First-principles data

VHfSr<sub>2</sub>O<sub>6</sub> in C2/m by r²SCAN+U => Neel temperature 23 K, mean field temperature 36 K, Curie Weiss temperature -28 K, magnon bandwidth 21 meV, fastest magnon speed 11 km/s, slowest magnon speed 3.2 km/s
BaAgB3S6 in Cc by r²SCAN => electron Frohlich coupling 3.19, electron polaron binding 76 meV, electron polaron mass 3.7 m_e, hole Frohlich coupling 2.82, hole polaron binding 67 meV, hole polaron mass 2.7 m_e
AsP<sub>2</sub> in C2/m by r²SCAN+rVV10 => volume 23.1 Å³/atom
C<sub>11</sub>H<sub>7</sub>Br<sub>2</sub>N<sub>5</sub>O<sub>6</sub> in P-1 by r²SCAN+rVV10 shifted to the HSE06 gap => refractive index at long wavelengths 1.86, electronic permittivity 3.48, refractive index at 589 nm 1.96, birefringence at long wavelengths 0.560, birefringence at 589 nm 0.665, onset of direct absorption at 1 per μm 2.39 eV
Cu<sub>3</sub>Ta in Pm-3m by rev-vdW-DF2 => density of states within about 0.2 eV of the Fermi level 1.518 states/eV per atom, mean Fermi velocity 2.352 10⁵ m/s
Cr<sub>2</sub>WNb in Fm-3m by r²SCAN => bulk modulus 260 GPa
CrCsTeO<sub>6</sub> in P312 by r²SCAN => nearest neighbours (Cr–O) 1.87 Å, nearest neighbours (Te–O) 1.93 Å, nearest neighbours (Cs–O) 3.08 Å
Sn<sub>5</sub>La<sub>8</sub>S in I-4 by r²SCAN => states at the Fermi level 0.65 per eV per atom
SnRbCsTeS<sub>2</sub> in C2/m by r²SCAN+rVV10 shifted to the HSE06 gap => refractive index at long wavelengths 2.10, electronic permittivity 4.39, refractive index at 589 nm 2.22, birefringence at long wavelengths 0.274, birefringence at 589 nm 0.376, onset of direct absorption at 1 per μm 2.82 eV
C5H4Br2OS2 in C2/c by DSH => calculated smallest direct gap 4.763 eV
W<sub>4</sub>AlS<sub>8</sub> in F-43m by r²SCAN => volume 17.9 Å³/atom
HgGa4As4Se in R3m, temperature: 300, mass of: Hg, mass: 66.0 by Boltzmann equation in r²SCAN+rVV10, with Hg's mass set to 66 => share of the lattice thermal conductivity that is tunnelling between modes at 300 K by the Boltzmann equation in r2SCAN, with one element's mass changed 6.52 %, share of the heat-carrying phonons' scattering that is by four-phonon collisions at 300 K by the Boltzmann equation in r2SCAN, with one element's mass changed 23.1 %, free path beyond which half of the heat is carried at 300 K by the Boltzmann equation in r2SCAN, with one element's mass changed 14.9 nm, lattice thermal conductivity along a at 300 K by the Boltzmann equation in r2SCAN, with one element's mass changed 4.44 W/(m K), lattice thermal conductivity along b at 300 K by the Boltzmann equation in r2SCAN, with one element's mass changed 4.44 W/(m K), lattice thermal conductivity along c at 300 K by the Boltzmann equation in r2SCAN, with one element's mass changed 1.70 W/(m K)
MnCoPd6 in P4/mmm by r²SCAN => log moment slope with log volume 0.14, hydrostatic bulk modulus 171 GPa
Bi2ZnMnO6 in P4mm by r²SCAN+U => mean Bader charge (Bi) 1.95 e, mean Bader charge (Zn) 1.36 e, mean Bader charge (Mn) 1.94 e, mean Bader charge (O) -1.20 e
CuPd<sub>3</sub>Ni<sub>2</sub> in P4/mmm by r²SCAN => electrons per atom (filled shells, Ni 3d) 8.7, band centre from the Fermi level (filled shells, Ni 3d) -2.01 eV, electrons per atom (filled shells, Pd 4d) 9.4, band centre from the Fermi level (filled shells, Pd 4d) -3.10 eV, electrons per atom (filled shells, Cu 3d) 9.8, band centre from the Fermi level (filled shells, Cu 3d) -2.29 eV
Sn<sub>2</sub>GeF<sub>8</sub> in C2/m by r²SCAN+rVV10 (remark: has imaginary modes; without LO-TO splitting) => highest zone-center phonon frequency 614 cm-1